First-principles data

Ba₂ZnS₂F₂ (P4̄m2) by DFT (r2SCAN) -> electron effective mass 0.40 electron masses
Y₂CoNiB₂N₂ (P4̄m2), point defect Coᵢ⁰, 32-atom simulation cell by DFT (PBEsol) -> density of states within about 0.4 eV of the Fermi level 0.364 states/eV per atom, spin polarisation near the Fermi level -5.35 %, net spin moment of the cell 1.079 μB, largest spin moment on one atom 0.598 μB